Calculated properties

crystal; functional; remark; VBO (HfSe3 − Cu2WS4) [eV]
Cu2WS4/HfSe3 vdW heterojunction; r2SCAN+rVV10 with HSE06 band edges; this method failed a lab check: barrier for holes; 0.671